{"formula": "Hf5Nb4C6", "sg": "P1", "xc": "r²SCAN", "remark": "doubtful: it includes the strain energy of another functional's geometry", "Hf3C2–Nb3C2 mixing energy (R-3m endmembers as reference) [meV per atom]": -21.37}